DFT results

Q: What does PET-OMat-S (machine-learned potential) give for Ta3VW2C3 [P3m1]?
A: The conventional cell volume is 117.2 Å³ and the number of formula units Z is 1.

Task: estimate the PET-OMat-S (machine-learned potential) result for rhombohedral Ag3PS3 [No. 161].
Answer: volume of the unit cell (hexagonal axes) 927.9 Å³ and number of atoms in the cell 42

Q: What does HISS give for orthorhombic TaPd2 [No. 71]?
A: The cell volume V is 92.78 Å³ and the number of atoms in the cell is 6.

Q: What does DFT (r2SCAN) give for orthorhombic NbRhCu2Ni2 [No. 44]?
A: The unit-cell volume is 147.6 Å³ and the number of formula units Z is 2.

Q: What does MACE-MPA-0 (machine-learned potential) give for monoclinic ordered Hf0.5Zr3.5PtCu [No. 8]?
A: The unit-cell volume (24 atoms) is 472.4 Å³ and the volume per atom is 19.69 Å³.

Q: What does rigid-ion Morse (force field) give for trigonal Ba3ZrSn2O9 [No. 164]?
A: The cell volume (Z = 1) is 214.2 Å³.

Task: estimate the r2SCAN+rVV10 result for hexagonal NH4Cl [No. 186].
Answer: unit-cell volume (12 atoms) 197.6 Å³

Task: estimate the DFT (r2SCAN) result for orthorhombic ScRhPtPd [No. 47].
Answer: unit cell volume 61.56 Å³ and number of atoms in the cell 4

Task: estimate the DFT (r2SCAN) result for orthorhombic Mo2B3 [No. 44].
Answer: unit cell volume (Z = 2) 96.81 Å³

Task: estimate the DFT (r2SCAN) result for tetragonal ordered Cs0.8K0.2Au [No. 123].
Answer: cell volume (10 atoms) 372.3 Å³

Task: estimate the DFT (PBEsol) result for rhombohedral La2ZnZrO6 [No. 148].
Answer: volume of the unit cell (hexagonal axes, 30 atoms) 392.9 Å³

Q: What does r2SCAN+rVV10 give for monoclinic Y2O2IBr [No. 12]?
A: The unit cell volume is 534.4 Å³, the number of formula units Z is 4 and the volume per atom is 22.27 Å³.

Task: estimate the SG4 result for tetragonal TaP [No. 109].
Answer: unit cell volume (8 atoms) 123.3 Å³

Q: What does DFT (r2SCAN) give for orthorhombic V4C3 [No. 65]?
A: The unit cell volume (14 atoms) is 138.2 Å³ and the volume per atom is 9.870 Å³.

Task: estimate the DFT (PBEsol) result for cubic TiGe [No. 216].
Answer: unit cell volume (Z = 4) 191.2 Å³ and volume per atom 23.91 Å³

Q: What does DFT (r2SCAN) give for monoclinic La3Fe2Sb6 [No. 11]?
A: The volume of the conventional unit cell is 604.3 Å³, the number of atoms in the cell is 22 and the volume per atom is 27.47 Å³.

Q: What does DFT (PBEsol) give for tetragonal ordered CdTe0.5Se0.5 [No. 115]?
A: The unit cell volume (4 atoms) is 123.4 Å³.

Q: What does DFT (r2SCAN) give for Sc2Pd4ZnGa [P4/mmm]?
A: The unit-cell volume (8 atoms) is 126.6 Å³ and the volume per atom is 15.83 Å³.

Q: What does hybrid DFT (HSE06) give for orthorhombic Eu2SiN3H [No. 71]?
A: The cell volume (14 atoms) is 156.2 Å³.

Task: estimate the r2SCAN+rVV10 result for pilsenite (Bi4Te3) [No. 166].
Answer: cell volume V (hexagonal axes, Z = 3) 727.4 Å³

Task: estimate the CHGNet 0.3.0+D3(BJ) (machine-learned potential) result for tetragonal ordered AgBr0.2I0.8 [No. 139].
Answer: cell volume 535.0 Å³ and number of atoms in the cell 20

Q: What does WC give for CsKAgGaF6 [F-43m]?
A: The unit cell volume (Z = 4) is 647.3 Å³.

Task: estimate the DFT (PBEsol) result for monoclinic Hf2Ti4PtSb [No. 6].
Answer: unit cell volume 139.8 Å³ and number of atoms in the cell 8

Q: What does r2SCAN+rVV10 give for orthorhombic PrI2Br [No. 63]?
A: The volume of the unit cell (16 atoms) is 581.8 Å³.

Q: What does hybrid DFT (HSE06) give for AgTlSe2 [R-3m]?
A: The cell volume V (hexagonal axes, Z = 3) is 279.1 Å³.

Q: What does HISS+SOC give for tetragonal YScSe2 [No. 123]?
A: The conventional cell volume (4 atoms) is 87.95 Å³.

Task: estimate the HSE06+D3 result for alpha-MoO3 [Pnma] (remark: D3 may have made this false).
Answer: unit cell volume 201.1 Å³, number of atoms in the cell 16 and volume per atom 12.57 Å³

Task: estimate the vdW-DF2 result for orthorhombic W2Mo4AlGa [No. 47].
Answer: volume of the conventional unit cell 130.7 Å³ and number of formula units Z 1

Q: What does SCAN give for delafossite AgInO2 [R-3m]?
A: The cell volume (hexagonal axes, Z = 3) is 175.9 Å³ and the volume per atom is 14.66 Å³.

Q: What does DFT (PBE) give for tetragonal Mg3Au2In4 [No. 139]?
A: The cell volume is 405.4 Å³ and the number of atoms in the cell is 18.

Task: estimate the DFT (r2SCAN) result for Hf2Ni8Be9 [R-3m].
Answer: conventional cell volume (hexagonal axes) 578.0 Å³, number of atoms in the cell 57 and volume per atom 10.14 Å³

Q: What does DFT (r2SCAN) give for monoclinic Rb3CuTiO4 [No. 12]?
A: The unit-cell volume (36 atoms) is 830.2 Å³.